First-principles data

1. Zn3Cu2Rh2 (No. 166): r²SCAN+SOC volume of the unit cell (hexagonal axes) 270.7 Å³, number of atoms in the cell 21
2. BeCsCl3 (No. 12): PET-OMat-S (machine-learned potential) volume of the unit cell (20 atoms) 617.9 Å³, volume per atom 30.89 Å³
3. LuAcO3 (No. 8): PBEsol (remark: doubtful: the cell's symmetry or starting geometry may have kept it from a lower structure) volume of the unit cell (10 atoms) 152.5 Å³
4. K2BrCl5 (No. 12): r²SCAN+rVV10 volume of the unit cell 457.8 Å³, number of formula units Z 2
5. Na3NbF7 (Cm): r2SCAN volume of the unit cell 296.3 Å³, number of formula units Z 2, volume per atom 13.47 Å³
6. PbCuDy (No. 93): PET-OMat-S (machine-learned potential) volume of the unit cell 306.9 Å³, number of atoms in the cell 12
7. BaCs12I14 (No. 148): r2SCAN volume of the unit cell (hexagonal axes, Z = 3) 4065 Å³, volume per atom 50.19 Å³
8. RhLiNa2H6 (No. 164): r2SCAN volume of the unit cell (10 atoms) 116.1 Å³
9. Ru2TiTa (No. 123): r2SCAN volume of the unit cell (Z = 1) 60.52 Å³
10. CrB-type CaSi (No. 63): PBEsol volume of the unit cell 184.6 Å³, number of formula units Z 4
11. Bi4TaGaCd2 (No. 25): rev-vdW-DF2 volume of the unit cell (Z = 1) 292.4 Å³
12. AlCuTe2 (No. 84): PBEsol volume of the unit cell 238.2 Å³, number of atoms in the cell 8, volume per atom 29.78 Å³
13. BaAu4Bi2 (R-3m): PBE volume of the unit cell (hexagonal axes, 21 atoms) 589.8 Å³
14. VOF2 (No. 43): PBE volume of the unit cell 1101 Å³, number of atoms in the cell 64, volume per atom 17.21 Å³
15. Cu2RhPt (No. 65): OFR2 volume of the unit cell (8 atoms) 103.9 Å³
16. Mg3Cd2Be2ZnS8 (P2): PET-OMat-S (machine-learned potential) volume of the unit cell (16 atoms) 335.0 Å³
17. Al2CoFe (No. 139): LDA volume of the unit cell 87.91 Å³, number of formula units Z 2, volume per atom 10.99 Å³
18. TaPO5 (P4/nmm): r2SCAN volume of the unit cell (14 atoms) 166.5 Å³
19. Y4AgZn (P4/mmm): PBEsol volume of the unit cell 153.2 Å³, number of atoms in the cell 6
20. BiSn3In12 (No. 123): r2SCAN volume of the unit cell 434.9 Å³, number of formula units Z 1
21. Pb6S5Se (No. 164): r²SCAN+SOC volume of the unit cell (12 atoms) 323.2 Å³, volume per atom 26.93 Å³
22. rock-salt LiBr: RPBE volume of the unit cell 178.0 Å³, number of atoms in the cell 8
23. PtIrNi2Si4 (Pm): vdW-DF2 volume of the unit cell 118.6 Å³, number of atoms in the cell 8, volume per atom 14.83 Å³
24. WBa4N4I2 (No. 4): r²SCAN+rVV10 volume of the unit cell (Z = 2) 613.8 Å³